Calculated properties

r²SCAN+U gives As2 Mg1 Mn1 O7 (space group #14) an electron effective mass m<sub>e</sub>* at 2° from the (001) normal of 0.39 mₑ, an electron effective mass in a direction tilted 2 degrees from the a axis of 0.44 mₑ and an electron mass parallel to the b-axis of 0.45 mₑ.
DFT-r2SCAN gives Ho1 Na2 O8 P1 W1 (space group #73) an electron effective mass along a of 1.9 mₑ, an electron mass parallel to the b-axis of 5.7 mₑ and a m<sub>e</sub>* along c of 12 mₑ.